{"formula": "Ga₂GeO₅", "sg": "Pnma, #62", "xc": "HSE06", "volume of the conventional unit cell (Z = 4) [Å³]": 382.7}
{"formula": "BiLiO₃", "sg": "R3c, #161", "xc": "r2SCAN", "volume of the unit cell (hexagonal axes, Z = 6) [Å³]": 347.1}
{"formula": "Ca₅Si₃", "sg": "I4/mcm, #140", "xc": "r2SCAN", "conventional cell volume (Z = 4) [Å³]": 862.4}
{"formula": "In₃AgRh₂", "sg": "P4/mmm, #123", "xc": "AM05", "cell volume [Å³]": 103.2, "number of formula units Z": 1, "volume per atom [Å³]": 17.20}
{"formula": "CsGaPH", "sg": "P3m1", "xc": "PBEsol", "unit-cell volume (Z = 1) [Å³]": 89.19}
{"formula": "NiPt₅", "sg": "P-62m, #189", "xc": "MEAM (force field)", "volume of the unit cell [Å³]": 86.78, "number of atoms in the cell": 6, "volume per atom [Å³]": 14.46}
{"formula": "Sn₃ZrS₈", "sg": "R-3m, #166", "xc": "PBEsol", "volume of the conventional unit cell (hexagonal axes) [Å³]": 832.3, "number of atoms in the cell": 36}
{"formula": "4H-SiC", "sg": "P63mc", "xc": "CHGNet 0.3.0 (machine-learned potential)", "conventional cell volume [Å³]": 83.99, "number of atoms in the cell": 8}
{"formula": "Nb2Cr2CN", "sg": "P4mm", "xc": "r2SCAN", "unit cell volume [Å³]": 67.73, "number of atoms in the cell": 6}
{"formula": "Zr2Nb3Re", "sg": "R-3m", "xc": "r2SCAN", "conventional cell volume (hexagonal axes, Z = 3) [Å³]": 349.9}
{"formula": "ZrHfSi₂O₈", "sg": "I-4m2, #119", "xc": "MACE-MPA-0 (machine-learned potential)", "conventional cell volume [Å³]": 268.3, "number of formula units Z": 2}
{"formula": "AlSc₂GaN₄", "sg": "Pmmm, #47", "xc": "SevenNet-0 (machine-learned potential)", "conventional cell volume [Å³]": 83.42, "number of formula units Z": 1}